Zn2GeTe4 (I-42m) | DFT (r2SCAN) | unit cell volume (Z = 2) 434.0 Å³ | volume per atom 31.00 Å³
monoclinic BaCrO3 (barium chromium oxide) (Cc, no. 9) | r2SCAN+U+rVV10 | unit cell volume 273.0 Å³ | number of formula units Z 4
Zn2SeTe (R3m) | DFT-PBEsol | unit cell volume (hexagonal axes) 301.8 Å³ | number of formula units Z 3 | volume per atom 25.15 Å³
tetragonal PuSbTe (P4/nmm, no. 129) | r2SCAN+rVV10 | unit cell volume 172.1 Å³ | number of formula units Z 2
rhombohedral TiAl3O6 (titanium aluminum oxide) (R3, no. 146) | DFT-PBEsol | unit cell volume (hexagonal axes, Z = 3) 272.4 Å³
Ti5Nb (P6/mmm) | PET-OMat-S (machine-learned potential) | unit cell volume 104.6 Å³ | number of atoms in the cell 6 | volume per atom 17.44 Å³
rhombohedral FrPtF6 (francium platinum fluoride) (R-3m, no. 166) | r2SCAN-L | unit cell volume (hexagonal axes) 439.4 Å³ | number of formula units Z 3
trigonal Co2RuSi6 (cobalt ruthenium silicide) (P-3m1, no. 164) | DFT-PBE | unit cell volume 122.1 Å³ | number of atoms in the cell 9
orthorhombic Fe6GaIn4MnO18 (Pnnm, no. 58) | r2SCAN+U+rVV10 | unit cell volume (60 atoms) 678.0 Å³
trigonal ZrMoN2 (zirconium molybdenum nitride) (P-3m1, no. 164) | TPSS | unit cell volume 44.56 Å³ | number of formula units Z 1 | volume per atom 11.14 Å³
rhombohedral YIn3S6 (yttrium indium sulfide) (R3, no. 146) | DFT (r2SCAN) | unit cell volume (hexagonal axes, Z = 3) 693.9 Å³ | volume per atom 23.13 Å³
K2CuSb (Cmcm) | DFT-PBE | unit cell volume 534.2 Å³ | number of formula units Z 4
Co4Nb2O9 (P-3c1) | revPBE+D3 (remark: D3 may have made this false) | unit cell volume (Z = 2) 323.7 Å³
rhombohedral Ag2O6SbTa (R-3, no. 148) | DFT-PBEsol | unit cell volume (hexagonal axes) 355.5 Å³ | number of formula units Z 3
cubic RuRhInSn intermetallic (F-43m, no. 216) | rev-vdW-DF2 | unit cell volume 266.5 Å³ | number of atoms in the cell 16
tetragonal Cu2InGaS4 (copper indium gallium sulfide) (I-42m, no. 121) | hybrid DFT (HSE06) | unit cell volume 322.7 Å³ | number of formula units Z 2